Calculated properties

Mg5 Mn3 O8 (#166), u: 6.6, double counting: following, bands: pbesol, kelvin: 600
functional: PBEsol+DMFT at 600 K with U = 6.6 eV, paramagnetic
paramagnetic DMFT band gap: 4.2 eV
largest long-time local moment (z component, paramagnetic DMFT): 4.84 μ_B
largest DMFT instantaneous on-site magnetic moment (z component): 4.86 μ_B